Computed values

AgAuF6 (P312); HSE06; electronic contribution to the dielectric constant: 6.22; refractive index: 2.49; birefringence magnitude: 0.395; sub-bandgap reflectance: 0.183; high-frequency polarizability α_∞: 17.8 Å³ per formula unit